Simulation summary

Q: What does HSE06 hybrid DFT give for CdYCsBr₆ (P312)?
A: The cell volume (Z = 1) is 374.3 Å³.

Task: estimate the MACE-MPA-0 (machine-learned potential) result for TiHfSiGeO₈ (I4̄m2).
Answer: cell volume 261.8 Å³ and number of formula units Z 2

Task: estimate the PET-MAD-S 1.6 (machine-learned potential) result for Zn₃Cu₄ (C2/m).
Answer: conventional cell volume 172.3 Å³, number of formula units Z 2 and volume per atom 12.31 Å³

Task: estimate the PET-OMAD-S (machine-learned potential) result for AlGa₃O₆ (Cm).
Answer: unit-cell volume 206.7 Å³ and number of formula units Z 2

Q: What does PBE+D3(BJ) give for NbScS₄ (P2/m)?
A: The conventional cell volume (Z = 1) is 118.5 Å³.

Q: What does r2SCAN meta-GGA give for Co₂VTiP₂ (P4̄m2)?
A: The unit cell volume (Z = 1) is 77.92 Å³ and the volume per atom is 12.99 Å³.

Task: estimate the r2SCAN+rVV10 result for PtBa₂Se (P4/mmm).
Answer: cell volume 136.4 Å³ and number of formula units Z 1

Task: estimate the SevenNet-l3i5 (machine-learned potential) result for CdBeSeTe (Amm2).
Answer: cell volume (Z = 2) 186.6 Å³ and volume per atom 23.32 Å³